Computed values

HSE06 gives CoAu₂Ni₂ in I4mm, no. 107 (lattice fixed to that of CoPd₂Ni₂) a density of states within about 0.2 eV of the Fermi energy of 0.327 states/eV per atom, a degree of spin polarisation around EF of -47.02 % and a maximum local spin moment of 2.152 Bohr magnetons.